{"formula": "bilayer Ruddlesden-Popper Sr3Mo2O7", "case": "bands: r2scan, kelvin: 300", "xc": "r2SCAN+DMFT on the frontier bands at 300 K, paramagnetic", "paramagnet's gap by DMFT on the frontier bands [eV]": 0.0, "paramagnet's lasting local moment along one axis by DMFT on the frontier bands [μB]": 0.7}